Simulation summary

Task: estimate the r2SCAN meta-GGA result for CuRu2Sc3 in No. 65.
Answer: colour CIELAB (L*) 73, colour CIELAB (a*) 1, colour CIELAB (b*) 4 and colour CIELAB (C*) 4